Calculated properties

PBE+D3 run on cubic Ca3NAs finished: unit cell volume (5 atoms) = 105.0 Å³
WC run on AlAu2Cu9 [P-3m1, trigonal] finished: unit cell volume (12 atoms) = 152.2 Å³
PET-OMat-S (machine-learned potential) run on GaBNSb [P3m1, trigonal] finished: conventional cell volume (Z = 1) = 62.23 Å³, volume per atom = 15.56 Å³
r²SCAN+U run on Mg17Mn3V5O25 [Cm, monoclinic] finished: cell volume V (Z = 2) = 966.0 Å³
r²SCAN+rVV10 run on MgCd3Te4 [P-43m] finished: unit cell volume = 274.0 Å³, number of atoms in the cell = 8, volume per atom = 34.25 Å³
DFT (LDA) run on YScAlN3 [P3m1, trigonal] finished: cell volume V = 65.88 Å³, number of formula units Z = 1
DFT-r2SCAN run on SrCu2GaSi [Imm2, orthorhombic] finished: conventional cell volume (10 atoms) = 180.8 Å³
r²SCAN+rVV10 run on ordered In0.75Al0.25Sb [I-42m, tetragonal] finished: unit cell volume = 530.4 Å³, number of atoms in the cell = 16, volume per atom = 33.15 Å³
DFT-PBEsol run on MgLi2GeSe4 [I-42m, tetragonal] finished: cell volume V (16 atoms) = 378.7 Å³
DFT-r2SCAN run on Ti4N4F [I4/mmm, tetragonal] finished: unit cell volume = 180.9 Å³, number of formula units Z = 2
vdW-DF3-opt2 run on Hf2SnS3Se3 [P3m1] finished: unit cell volume (Z = 1) = 213.7 Å³, volume per atom = 23.75 Å³
DFT-r2SCAN run on Cu2GeO3 [Cc, monoclinic] finished: unit-cell volume = 298.3 Å³, number of atoms in the cell = 24